{"compound": "K6Si2O7", "space_group": "P21/c", "system": "at 300 K", "method": "DFT-r2SCAN", "CV/V [MJ/(m³ K)]": 1.93}
{"compound": "titanium(IV) sulfite (Ti(SO3)2)", "space_group": "No. 14", "system": "300 K", "method": "r²SCAN+U", "CV/V [MJ/(m³ K)]": 2.16}
{"compound": "BaZn2(PO4)2", "space_group": "P21/c", "system": "at 300 K", "method": "DFT-r2SCAN", "CV/V [MJ/(m³ K)]": 1.93}